First-principles data

Rh-Tl-Bi compound Rh₃Tl₄Bi₂ (I4/mcm) by DFT (r2SCAN) -> formation energy -0.04 eV/atom
Ti-W-Mo-Ni compound TiWMoNi (F4̄3m) by MACE-MPA-0 (machine-learned potential) -> formation energy -0.07 eV/atom
sodium copper sulfide NaCu₂S₂ (P4₂/m) by r²SCAN+rVV10 -> formation energy -0.55 eV/atom
NaCr2F6 (P-31c) by DFT-PBE -> formation energy -2.54 eV/atom
Ti-W-Os-Cu compound Ti₅W₄Os₃Cu₆ (P4mm) by DFT-PBE -> formation energy -0.26 eV/atom
Au8PbSi (P-42m) by DFT (r2SCAN) -> formation energy 0.13 eV/atom
lithium palladium hydride LiPd₂H₂ (P3̄m1) by DFT-PBEsol -> formation energy -0.36 eV/atom
Mn6FeIrGe (Pmn21) by DFT (r2SCAN) -> formation energy -0.16 eV/atom
YVCo3B (P6/mmm) by DFT-PBE -> formation energy -0.36 eV/atom
tin oxide Sn₃O₄ (C2/m) by r²SCAN+rVV10 -> formation energy -1.59 eV/atom
Ba12Cr10O25(BO3)2 (P-6) by r²SCAN+U -> formation energy -2.73 eV/atom
lithium calcium titanium oxide Li₂CaTiO₄ (P3₁21) by DFT (r2SCAN) -> formation energy -2.91 eV/atom